Calculated properties

According to r²SCAN, BaPd2Zn9 in I41/amd has a mean atoms-in-molecules (AIM) charge on Ba of 1.19 e, a mean atoms-in-molecules (AIM) charge on Pd of -0.82 e and a mean atoms-in-molecules (AIM) charge on Zn of 0.05 e.
At the r2SCAN+rVV10 level, C<sub>6</sub>H<sub>2</sub>NF<sub>5</sub> in Cc shows a mean atoms-in-molecules (AIM) charge on C of 0.61 e, a mean atoms-in-molecules (AIM) charge on H of 0.45 e, a mean atoms-in-molecules (AIM) charge on N of -1.20 e and a mean atoms-in-molecules (AIM) charge on F of -0.67 e.
At the r2SCAN+rVV10 level, Rb<sub>2</sub>Ag<sub>2</sub>VTe<sub>4</sub> in C222 shows a mean atoms-in-molecules (AIM) charge on Rb of 0.80 e, a mean atoms-in-molecules (AIM) charge on Ag of 0.07 e, a mean atoms-in-molecules (AIM) charge on V of 1.18 e and a mean atoms-in-molecules (AIM) charge on Te of -0.73 e.
According to r²SCAN, Mg2BiSe in R-3m has a mean atoms-in-molecules (AIM) charge on Mg of 1.61 e, a mean atoms-in-molecules (AIM) charge on Bi of -1.47 e and a mean atoms-in-molecules (AIM) charge on Se of -1.76 e.